DFT results

Q: What does r²SCAN give for Sr3In2Ga3 (Cmcm)?
A: The states at the Fermi level is 0.29 per eV per atom.